DFT results

## Sc2AgGa3 (Pmm2, no. 25)
DFT (r2SCAN) results
Bader partial charge averaged over Sc sites: 1.47 e
Bader partial charge averaged over Ag sites: -0.88 e
Bader partial charge averaged over Ga sites: -0.68 e